When CsAg2AsSe3S (Ama2, orthorhombic) is calculated with DFT (r2SCAN), the unit-cell volume is 1040 Å³ and the number of formula units Z is 4.
We ran DFT (r2SCAN) on BeMg4S4Te (R3m, rhombohedral) and found that its volume of the unit cell (hexagonal axes, 30 atoms) is 688.7 Å³.